When BiLaOS2 (space group P21/m, #11) is calculated with r2SCAN+rVV10, the static k value is 70.5.

We ran r2SCAN on Na2WO4 (space group Fd-3m) and found that its static k value is 5.6. Measurements on Na2WO4 (Fd-3m) find a static permittivity of 5.6 (ceramic, microwave frequency).